First-principles data

Within PET-OMAD-S (machine-learned potential), Ge3SeTe2 (space group Immm) is found to have a volume of the conventional unit cell (Z = 2) of 291.8 Å³. Within MACE-MPA-0 (machine-learned potential), Pt4PdNi5 (space group P4/mmm, no. 123) is found to have a volume of the conventional unit cell (10 atoms) of 133.6 Å³ and a volume per atom of 13.36 Å³. Pb2CdS3 (space group P-3m1) was studied in r2SCAN, where its volume of the conventional unit cell equals 146.3 Å³, its number of atoms in the cell equals 6 and its volume per atom equals 24.39 Å³. AuSn2 (space group Fm-3m, no. 225) was studied in LDA, where its volume of the conventional unit cell (12 atoms) equals 290.0 Å³. Within r2SCAN, TlCaRhF6 (space group Imma, no. 74) is found to have a volume of the conventional unit cell of 647.6 Å³, a number of atoms in the cell of 36 and a volume per atom of 17.99 Å³. Within MACE-MPA-0 (machine-learned potential), Ta3S4 (space group C2/m, no. 12) is found to have a volume of the conventional unit cell (14 atoms) of 243.0 Å³ and a volume per atom of 17.35 Å³. CdZnSSe (space group P3m1) was studied in Stillinger-Weber (force field), where its volume of the conventional unit cell equals 377.5 Å³ and its number of atoms in the cell equals 16. Within MACE-MPA-0 (machine-learned potential), Pb3HfTiMnO9 (space group P3m1) is found to have a volume of the conventional unit cell of 196.6 Å³, a number of atoms in the cell of 15 and a volume per atom of 13.10 Å³. Within PET-OMAD-S (machine-learned potential), cubic KTaO3 is found to have a volume of the conventional unit cell of 63.29 Å³ and a number of atoms in the cell of 5. Within r2SCAN, Zn4Se5O3 (space group P-43m) is found to have a volume of the conventional unit cell (Z = 1) of 203.0 Å³ and a volume per atom of 16.92 Å³. Co2Al2Si (space group C2/m, no. 12) was studied in HSE12, where its volume of the conventional unit cell equals 123.8 Å³, its number of formula units Z equals 2 and its volume per atom equals 12.38 Å³. Within PBE+U, BaMn6CoO12 (space group R-3, no. 148) is found to have a volume of the conventional unit cell (hexagonal axes) of 645.6 Å³ and a number of atoms in the cell of 60.